Simulation summary

SrTeO4 (Pbcn), electrons | HSE06 with spin–orbit coupling | highest power factor over relaxation time (300 K): 3.0 ×10¹⁰ W/(m K² s) | highest power factor over relaxation time (600 K): 8.2 ×10¹⁰ W/(m K² s) | highest power factor over relaxation time (900 K): 14 ×10¹⁰ W/(m K² s)
indium(I) fluoride (InF) (P4/nmm), positive charge carriers (holes) | HSE06 with spin–orbit coupling | highest power factor over relaxation time (900 K): 0.00077 ×10¹⁰ W/(m K² s)
germanium(II) selenide (GeSe) (R-3m), conduction-band electrons | HSE06 with spin–orbit coupling | highest power factor over relaxation time (300 K): 19 ×10¹⁰ W/(m K² s) | highest power factor over relaxation time (600 K): 51 ×10¹⁰ W/(m K² s) | highest power factor over relaxation time (900 K): 89 ×10¹⁰ W/(m K² s)
ScSbSe3 (P21/m), holes | r²SCAN with spin–orbit coupling (remark: The undoped crystal's own electrons and holes change the coefficient by 10 μV/K or more up to 10¹⁸ per cm³ at 900 K, and the second set's often at heavier doping and lower temperature too. Those values hang on the gap, and on giving electrons and holes the same relaxation time. r2SCAN usually makes a gap too narrow. HSE06 gives these bands a gap of 1.08 eV) | highest power factor over relaxation time (300 K): 3.5 ×10¹⁰ W/(m K² s) | highest power factor over relaxation time (600 K): 8.7 ×10¹⁰ W/(m K² s) | highest power factor over relaxation time (900 K): 14 ×10¹⁰ W/(m K² s)
Sn2SiF8 (C2/m), conduction-band electrons | r²SCAN with spin–orbit coupling | highest power factor over relaxation time (300 K): 19 ×10¹⁰ W/(m K² s) | highest power factor over relaxation time (600 K): 32 ×10¹⁰ W/(m K² s) | highest power factor over relaxation time (900 K): 40 ×10¹⁰ W/(m K² s)
HfGeTe4 (Cmc21), conduction-band electrons | r²SCAN with spin–orbit coupling (remark: The undoped crystal's own electrons and holes change the coefficient by 10 μV/K or more up to 10¹⁸ per cm³ at 600 K and up to 10¹⁹ at 900 K, and the second set's often at heavier doping and lower temperature too. Those values hang on the gap, and on giving electrons and holes the same relaxation time. r2SCAN usually makes a gap too narrow. HSE06 gives these bands a gap of 0.64 eV) | highest power factor over relaxation time (300 K): 8.2 ×10¹⁰ W/(m K² s) | highest power factor over relaxation time (600 K): 20 ×10¹⁰ W/(m K² s) | highest power factor over relaxation time (900 K): 28 ×10¹⁰ W/(m K² s)
chalcopyrite beryllium silicon nitride, conduction-band electrons | r²SCAN with spin–orbit coupling | highest power factor over relaxation time (300 K): 7.0 ×10¹⁰ W/(m K² s) | highest power factor over relaxation time (600 K): 22 ×10¹⁰ W/(m K² s) | highest power factor over relaxation time (900 K): 40 ×10¹⁰ W/(m K² s)
wurtzite aluminium nitride, positive charge carriers (holes) | r²SCAN with spin–orbit coupling | highest power factor over relaxation time (300 K): 7.5 ×10¹⁰ W/(m K² s) | highest power factor over relaxation time (600 K): 26 ×10¹⁰ W/(m K² s) | highest power factor over relaxation time (900 K): 56 ×10¹⁰ W/(m K² s)
SrTiGe2O7 (C2), positive charge carriers (holes) | r²SCAN with spin–orbit coupling | highest power factor over relaxation time (300 K): 9.7 ×10¹⁰ W/(m K² s) | highest power factor over relaxation time (600 K): 16 ×10¹⁰ W/(m K² s) | highest power factor over relaxation time (900 K): 17 ×10¹⁰ W/(m K² s)
half-Heusler YNiBi, positive charge carriers (holes) | HSE06 with spin–orbit coupling | highest power factor over relaxation time (with a coefficient of at least 100 microvolt per K, 900 K): 20 ×10¹⁰ W/(m K² s)
Ba4Nb2O9 (P63/m), positive charge carriers (holes) | r²SCAN with spin–orbit coupling (remark: The holes are so heavy that they may hop rather than move in bands, which the calculation assumes) | highest power factor over relaxation time (300 K): 10 ×10¹⁰ W/(m K² s) | highest power factor over relaxation time (600 K): 11 ×10¹⁰ W/(m K² s) | highest power factor over relaxation time (900 K): 11 ×10¹⁰ W/(m K² s)
SrLaScO4 (Cmc21), conduction-band electrons | HSE06 with spin–orbit coupling | highest power factor over relaxation time (300 K): 6.9 ×10¹⁰ W/(m K² s) | highest power factor over relaxation time (600 K): 23 ×10¹⁰ W/(m K² s) | highest power factor over relaxation time (900 K): 42 ×10¹⁰ W/(m K² s)
Sr3GeN3 (R-3), conduction-band electrons | r²SCAN with spin–orbit coupling (remark: The undoped crystal's own electrons and holes change the coefficient by 10 μV/K or more up to 10¹⁹ per cm³ at 600 K and up to 10²⁰ at 900 K, and the second set's often at heavier doping and lower temperature too. Those values hang on the gap, and on giving electrons and holes the same relaxation time. r2SCAN usually makes a gap too narrow. HSE06 gives these bands a gap of 0.79 eV) | highest power factor over relaxation time (300 K): 4.4 ×10¹⁰ W/(m K² s) | highest power factor over relaxation time (600 K): 11 ×10¹⁰ W/(m K² s) | highest power factor over relaxation time (900 K): 18 ×10¹⁰ W/(m K² s)
wurtzite indium mononitride, conduction-band electrons | HSE06 with spin–orbit coupling | highest power factor over relaxation time (300 K): 0.99 ×10¹⁰ W/(m K² s) | highest power factor over relaxation time (600 K): 2.7 ×10¹⁰ W/(m K² s) | highest power factor over relaxation time (900 K): 5.1 ×10¹⁰ W/(m K² s)
caesium tetrachloroaurate (CsAuCl4) (C2/c), positive charge carriers (holes) | HSE06 with spin–orbit coupling | highest power factor over relaxation time (300 K): 13 ×10¹⁰ W/(m K² s) | highest power factor over relaxation time (900 K): 18 ×10¹⁰ W/(m K² s)
Ag2CdSiTe2Se2 (Fmm2), conduction-band electrons | r²SCAN with spin–orbit coupling (remark: The undoped crystal's own electrons and holes change the coefficient by 10 μV/K or more up to 10¹⁸ per cm³ at 600 K and up to 10¹⁸ at 900 K, and the second set's often at heavier doping and lower temperature too. Those values hang on the gap, and on giving electrons and holes the same relaxation time. r2SCAN usually makes a gap too narrow. HSE06 gives these bands a gap of 0.91 eV) | highest power factor over relaxation time (300 K): 2.1 ×10¹⁰ W/(m K² s) | highest power factor over relaxation time (600 K): 7.9 ×10¹⁰ W/(m K² s) | highest power factor over relaxation time (900 K): 17 ×10¹⁰ W/(m K² s)
ErSCl (Pmmn), positive charge carriers (holes) | r²SCAN with spin–orbit coupling | highest power factor over relaxation time (with a coefficient of at least 100 microvolt per K, 300 K): 8.1 ×10¹⁰ W/(m K² s)
příbramite (copper antimony diselenide) (Pnma), conduction-band electrons | r²SCAN with spin–orbit coupling (remark: The undoped crystal's own electrons and holes change the coefficient by 10 μV/K or more up to 10¹⁸ per cm³ at 600 K and up to 10¹⁹ at 900 K, and the second set's often at heavier doping and lower temperature too. Those values hang on the gap, and on giving electrons and holes the same relaxation time. r2SCAN usually makes a gap too narrow) | highest power factor over relaxation time (300 K): 29 ×10¹⁰ W/(m K² s) | highest power factor over relaxation time (600 K): 65 ×10¹⁰ W/(m K² s) | highest power factor over relaxation time (900 K): 89 ×10¹⁰ W/(m K² s)
BaAg2SiTe3Se (P1), holes | HSE06 with spin–orbit coupling | highest power factor over relaxation time (300 K): 2.4 ×10¹⁰ W/(m K² s) | highest power factor over relaxation time (600 K): 6.5 ×10¹⁰ W/(m K² s) | highest power factor over relaxation time (900 K): 12 ×10¹⁰ W/(m K² s)
Sn3GeTe4 (R3m), electrons | HSE06 with spin–orbit coupling | highest power factor over relaxation time (with a coefficient of at least 100 microvolt per K, 300 K): 3.1 ×10¹⁰ W/(m K² s) | highest power factor over relaxation time (with a coefficient of at least 100 microvolt per K, 600 K): 29 ×10¹⁰ W/(m K² s)
hexagonal bismuth orthophosphate (P3121), positive charge carriers (holes) | r²SCAN with spin–orbit coupling | highest power factor over relaxation time (300 K): 9.9 ×10¹⁰ W/(m K² s) | highest power factor over relaxation time (600 K): 15 ×10¹⁰ W/(m K² s) | highest power factor over relaxation time (900 K): 17 ×10¹⁰ W/(m K² s)
Ba4BiPO (I4mm), positive charge carriers (holes) | HSE06 with spin–orbit coupling | highest power factor over relaxation time (300 K): 3.2 ×10¹⁰ W/(m K² s) | highest power factor over relaxation time (600 K): 8.0 ×10¹⁰ W/(m K² s) | highest power factor over relaxation time (900 K): 12 ×10¹⁰ W/(m K² s)
AgCuIn2Se4 (I-42m), holes | r²SCAN with spin–orbit coupling (remark: The undoped crystal's own electrons and holes change the coefficient by 10 μV/K or more up to 10¹⁹ per cm³ at 300 K, up to 10²⁰ at 600 K and up to 10²⁰ at 900 K, and the second set's often at heavier doping and lower temperature too. Those values, of which some even have their sign reversed, hang on the gap, and on giving electrons and holes the same relaxation time. r2SCAN usually makes a gap too narrow. HSE06 gives these bands a gap of 0.59 eV) | highest power factor over relaxation time (with a coefficient of at least 100 microvolt per K, 300 K): 11 ×10¹⁰ W/(m K² s)
Cu2Al2Te3S (C2), positive charge carriers (holes) | r²SCAN with spin–orbit coupling | highest power factor over relaxation time (300 K): 9.9 ×10¹⁰ W/(m K² s) | highest power factor over relaxation time (600 K): 31 ×10¹⁰ W/(m K² s) | highest power factor over relaxation time (900 K): 49 ×10¹⁰ W/(m K² s)